When TiCu4 (I4/m) is calculated with PET-OMat-S (machine-learned potential), the conventional cell volume is 126.5 Å³ and the number of formula units Z is 2.